{"formula": "stannite copper zinc germanium selenide", "case": "-2.4% uniaxial strain along [100]", "experiment": "unstrained Cu2ZnGeSe4 (I-42m): c = 11.04 Å (reported as stannite, Cu/Zn disorder likely, X-ray diffraction); unstrained Cu2ZnGeSe4 (tetragonal stannite, I-42m): density 5.5 g/cm³ (observed)", "xc": "r2SCAN", "lattice constant c [Å]": 11.29, "density [g/cm³]": 5.574, "mean distance to the nearest neighbour [Å]": 2.401, "shortest distance from Se to its first shell of neighbours [Å]": 2.389, "longest distance from Se to its first shell of neighbours [Å]": 2.469, "mean transverse strain [%]": 0.912}